First-principles data

Task: estimate the r2SCAN+rVV10 with HSE06 band edges result for an As monovacancy (V_{As}) in BiAsSe3 (P21/m) (remark: By its imaginary polar vibration the perfect crystal would distort at 0 K, and these numbers are for the undistorted form).
Answer: (3-/1+) defect level above the top of the valence band 0.24 eV and (3-/1+) defect level below the bottom of the conduction band 0.50 eV

Q: What does HSE give for brownmillerite Sr2MnAlO5?
A: The calculated minimum vertical gap between the valence and conduction bands is 2.99 eV.

Task: estimate the GGA-PBEsol result for the potassium sodium antimonide KNa2Sb (Fm-3m) (+1.6% isotropic strain within the (001) plane).
Answer: lowest zone-centre optic mode frequency (negative when imaginary) 84.33 cm-1, Tr(κ_L)/3 at room temperature 0.993 W/m·K, basal-plane (⊥ c) lattice thermal conductivity at room temperature 0.974 W/m·K, c-axis component of the lattice thermal conductivity tensor at room temperature 1.031 W/m·K and isotopically pure lattice thermal conductivity κ_pure at room temperature, averaged over x, y and z 0.994 W/m·K

Task: estimate the MACE-MPA-0 (machine-learned potential) result for Cu3AsS4 (P-43m) (-1.6% biaxial strain in the (001) plane).
Answer: strain energy per atom 1.804 meV/atom and mean in-plane normal stress in the tension-positive convention -0.965 GPa

Task: estimate the r²SCAN result for CaTiPt2 intermetallic (P4/mmm) (remark: metallic, and in good metals electrons carry most of the heat).
Answer: bulk-to-shear modulus ratio 3.09, compressional wave velocity 3.93 km/s, transverse speed of sound 1.87 km/s, v_m 2.10 km/s, Debye temperature 237 K and minimum lattice thermal conductivity 0.61 W/m·K

Q: What does B3LYP give for Ca12Al14O33 (I-4)?
A: The calculated minimum vertical gap between the valence and conduction bands is 3.53 eV.
Experiment gives Ca12Al14O33 (C12A7, I-43d) a band gap of 7.0 eV.

Task: estimate the r2SCAN+rVV10 result for Ag2TeSeS2 (Cc).
Answer: electron band mass 0.48 m_0

Task: estimate the r²SCAN result for the calcium platinum germanide Ca8Pt2Ge (Cm).
Answer: mean Ca Bader volume 18.9 Å3, mean Pt Bader volume 60.8 Å3 and mean Ge Bader volume 58.5 Å3

Q: What does MS-PBEl give for Ag4CuIn (F-43m)?
A: The calculated E_gap is 0.00 eV.

Q: What does HSE06 + spin-orbit coupling give for the CdTe0.375S0.625/Ga0.625Al0.375Sb heterojunction on GaSb(110)?
A: The valence band step from Ga0.625Al0.375Sb to CdTe0.375S0.625 is -1.128 eV, the calculated bandgap of CdTe0.375S0.625 is 1.285 eV and the calculated bandgap of Ga0.625Al0.375Sb is 1.047 eV.

Q: What does r2SCAN+rVV10 give for In2Se2S (C2/m)?
A: The bulk modulus is 24 GPa.

Q: What does r²SCAN give for the calcium hafnium niobium nitride Ca4HfNb3N8 (R-3m)?
A: The position of the reflectivity dip is 700 nm and the reflectance at the dip minimum is 10 %.

Q: What does r²SCAN give for Sr2NiPd4As3 (P-4m2)?
A: The ΔH_f is -0.70 eV/atom.

Q: What does r²SCAN give for Sc3Ga (Immm)?
A: The per-atom electron population of the occupied Sc(3d) states is 1.8, the barycentre of the filled part of the Sc 3d band referenced to the Fermi energy is -1.15 eV, the per-atom electron population of the occupied Ga(4s) states is 1.3, the barycentre of the filled part of the Ga 4s band referenced to the Fermi energy is -6.48 eV, the per-atom electron population of the occupied Ga(4p) states is 2.7 and the barycentre of the filled part of the Ga 4p band referenced to the Fermi energy is -2.14 eV.

Q: What does r²SCAN give for Sr2Zn4Sn3Bi intermetallic (P-4m2)?
A: The real part ε_1 of the complex permittivity for 633 nm light is 10 and the imaginary part of the dielectric function at 633 nm is 29.

Q: What does r2SCAN+rVV10 give for the strontium lanthanum telluride SrLaTe2 (R-3m)?
A: The ΔH_f is -1.90 eV/atom.

Task: estimate the r²SCAN result for the (211) face of Ta4Ru intermetallic (I4/m).
Answer: surface energy per unit area 2.98 J m-2

Task: estimate the r²SCAN result for the copper cobalt sulfide CuCoS2 (R-3m).
Answer: elastic stiffness C11 168 GPa, elastic stiffness C12 49.1 GPa, elastic stiffness C13 65.4 GPa, elastic stiffness C33 337 GPa, elastic stiffness C44 13.6 GPa and elastic stiffness C14 -0.2 GPa

Task: estimate the r2SCAN+U result for the magnesium vanadium oxide Mg4VO5 (P-3m1).
Answer: cell volume per atom 9.5 Å^3/atom

Task: estimate the PET-OMAD-S (machine-learned potential) result for V3Al4 intermetallic (Immm).
Answer: lowest zone-centre optic mode frequency (negative when imaginary) -91.99 cm-1

Q: What does r2SCAN+rVV10 give for the rubidium potassium mercury arsenide RbKHg2As2 (P-3m1)?
A: The rms atomic displacement of rubidium per Cartesian direction at 0 K is 0.054 Å, the rms atomic displacement of potassium per Cartesian direction at 0 K is 0.065 Å, the rms atomic displacement of mercury per Cartesian direction at 0 K is 0.040 Å and the rms atomic displacement of arsenic per Cartesian direction at 0 K is 0.050 Å.

Task: estimate the r2SCAN+rVV10 result for the sodium manganese telluride Na2MnTe2 (Ibam) (T = 300 K).
Answer: frequency at which the normalised accumulated lattice thermal conductivity for 100 nm crystallites reaches 50% 34 cm-1 and frequency at which the normalised accumulated lattice thermal conductivity for 100 nm crystallites reaches 90% 73 cm-1

Task: estimate the r2SCAN+rVV10 with HSE06 band edges result for trigonal SiO2 (01-11) on top of orthorhombic Ca2SiO4 (100).
Answer: valence band step from Ca2SiO4 to SiO2 -1.66 eV and conduction band step from Ca2SiO4 to SiO2 0.27 eV

Q: What does GGA-PBEsol give for Cs4Na2Li2TeSe3 (Fmm2) (pressure: 4.5 GPa)?
A: The lowest zone-centre optic mode frequency (negative when imaginary) is 50.67 cm-1.